Formula, Space group, Case, Functional, Remark, Result
HgZnSn2Bi4 intermetallic, No. 82, -, r2SCAN meta-GGA, without LO-TO splitting, top zone-centre optical mode 157 1/cm
orthorhombic YGe (111)/monoclinic Al2O3 (100) junction, -, -, r2SCAN+rVV10, this method failed a lab check: work of separation, ideal work of separation 0.57 J/m^2
Cd5S2SeTe2, No. 8, -, DFT (PBEsol), -, mean atomic volume 28.9 Å3/atom
La2Cu3Ga, Fmmm, -, r2SCAN meta-GGA, -, interband ε2 at 0.5 eV 106; interband ε2 at 0.75 eV 65; interband ε2 at 1 eV 39; interband ε2 at 1.25 eV 28; interband ε2 at 1.5 eV 22; interband ε2 at 2 eV 8.4
plutonium rhodium hydride PuRhH4, No. 63, -, r2SCAN meta-GGA, -, Rh–H nearest-neighbor distance 1.72 angstrom; Pu–H nearest-neighbor distance 2.38 angstrom
BeSiO3, No. 72, -, HSE06 hybrid DFT, -, calculated minimum direct band gap 7.73 eV; calculated E_gap with SO coupling 7.55 eV
Cd2Be2S3Se, No. 160, -1% uniaxial strain along [1-100], r2SCAN meta-GGA, -, mean transverse strain ε_trans 0.290 %
sodium protactinium niobium nitride Na4Pa3NbN8, No. 166, -, r2SCAN shifted to the HSE06 gap + SOC, -, calculated excess of the optical onset over the energy gap 0.49 eV; direct-transition absorption onset at α = 10 × 10⁴ cm⁻¹ 2.93 eV; α_dir(589 nm) 0.00 per μm; theoretical maximum power conversion efficiency of a 0.5 μm thick solar cell from direct absorption 8.8 %